Calculated properties

| compound | symmetry | case | functional | remark | result |
|---|---|---|---|---|---|
| Y2CrZnAs2O2 | P-4m2 | - | r2SCAN | - | atomic volume 17.2 Å³/atom |
| BaPdSc2Se4 | Cmcm | - | r²SCAN + spin-orbit coupling | - | VB spin splitting 0.00 meV; VB spin-splitting coefficient α 0.00 eV Å; spin splitting of the conduction band 0.00 meV; CB spin-splitting coefficient α 0.00 eV Å |
| cubic Laves phase LaNi2 | - | - | r2SCAN | - | DOS at E_F 0.50 per eV per atom |
| Ta3S2 | I4/mmm | - | r²SCAN+rVV10 | - | lowest q = 0 optical phonon frequency ν_opt (minus sign if imaginary) 61.97 cm^-1 |
| Na6Bi2O | C2/c | (111) surface plane | RPBE | relaxed again to a volume 11% larger than its try's | ΔE_H (RPBE) 0.47 eV |
| Ag4CdGe2S7 | Cc | - | r2SCAN | - | mass density 4.78 g cm⁻³; formation energy ΔE_cp relative to the most competing phases 4 meV/atom; cohesion energy 3.29 eV/atom |
| ThCN | C2/m | - | r2SCAN | - | mass density 8.38 g cm⁻³; formation energy ΔE_cp relative to the most competing phases 31 meV/atom; cohesion energy 7.26 eV/atom |
| Cs2Pb3S4 | C2/c | - | r²SCAN+rVV10 | - | ΔE_hull 64 meV/atom; cohesion energy 3.41 eV/atom; mass density 5.64 g cm⁻³; formation energy with SOC -0.779 eV/atom |